Calculated properties

1. CsAgO (I4/mmm), C on O's site: r2SCAN+rVV10 with HSE06 band edges charge-state transition level (2+/+) referenced to the VBM 0.60 eV, charge-state transition level (2+/+) under the CBM 2.15 eV, charge-state transition level (+/0) referenced to the VBM 1.75 eV, charge-state transition level (+/0) under the CBM 0.99 eV, charge-state transition level (0/−) referenced to the VBM 2.31 eV, charge-state transition level (0/−) under the CBM 0.43 eV
2. Sr4BiI5 (C2/m, no. 12), substitutional Te on the Bi site: r2SCAN+rVV10 with HSE06 band edges charge-state transition level (+/0) referenced to the VBM 1.88 eV, charge-state transition level (+/0) under the CBM 0.11 eV
3. Er2HfS5 (Pnma), Al on Hf's site: r2SCAN with HSE06 band edges (remark: further charges may be stable; 4f levels left out) charge-state transition level (+/−) referenced to the VBM 0.79 eV, charge-state transition level (+/−) under the CBM 1.28 eV
4. MgSn(BO3)2 (R-3, no. 148), B vacancy: DFT-HSE06 charge-state transition level (−/2−) referenced to the VBM 3.66 eV, charge-state transition level (−/2−) under the CBM 2.19 eV, charge-state transition level (2−/3−) referenced to the VBM 4.21 eV, charge-state transition level (2−/3−) under the CBM 1.63 eV
5. SrIn2P2 (P63/mmc, no. 194), P vacancy: DFT-HSE06 charge-state transition level (+/0) referenced to the VBM 0.28 eV, charge-state transition level (+/0) under the CBM 0.74 eV, charge-state transition level (0/−) referenced to the VBM 0.46 eV, charge-state transition level (0/−) under the CBM 0.56 eV, charge-state transition level (−/2−) referenced to the VBM 0.98 eV, charge-state transition level (−/2−) under the CBM 0.04 eV
6. defect chalcopyrite HgAl2Se4 (I-4, no. 82), Hg vacancy: r2SCAN with HSE06 band edges (remark: further charges may be stable) charge-state transition level (−/2−) referenced to the VBM 1.30 eV, charge-state transition level (−/2−) under the CBM 1.11 eV
7. clinopyroxene CaZnGe2O6 (C2/c, no. 15), O vacancy, on the 8f position with (x, y, z) = (0.14, 0.26, 0.66): DFT-HSE06 (remark: further charges may be stable) charge-state transition level (2+/0) referenced to the VBM 2.52 eV, charge-state transition level (2+/0) under the CBM 1.98 eV
8. ordered PbZr0.5Ti0.5O3 (R3m, no. 160), substitutional Cr on the Pb site, 3a (0, 0, 0): DFT-HSE06 charge-state transition level (3+/+) referenced to the VBM 1.06 eV, charge-state transition level (3+/+) under the CBM 2.84 eV, charge-state transition level (+/0) referenced to the VBM 1.90 eV, charge-state transition level (+/0) under the CBM 2.01 eV, charge-state transition level (0/−) referenced to the VBM 3.09 eV, charge-state transition level (0/−) under the CBM 0.81 eV
9. ordered Hf0.875Ti0.125O2 (P1, no. 1), Ti interstitial: r2SCAN with HSE06 band edges (remark: further charges may be stable) charge-state transition level (4+/3+) referenced to the VBM 2.82 eV, charge-state transition level (4+/3+) under the CBM 1.93 eV, charge-state transition level (3+/2+) referenced to the VBM 3.50 eV
10. CdGaSbS (R3m), O on Sb's site: r2SCAN+rVV10 with HSE06 band edges charge-state transition level (+/−) referenced to the VBM 0.75 eV, charge-state transition level (+/−) under the CBM 0.16 eV
11. ordered Mg0.2Cd0.8Te (R3m, no. 160), substitutional Li on the Mg site: r2SCAN+rVV10 with HSE06 band edges charge-state transition level (0/−) referenced to the VBM 0.09 eV, charge-state transition level (0/−) under the CBM 1.69 eV
12. AgSnO(AsO4) (C2/c), Mo on As's site: DFT-HSE06 (remark: further charges may be stable) charge-state transition level (+/0) referenced to the VBM 2.19 eV, charge-state transition level (+/0) under the CBM 0.11 eV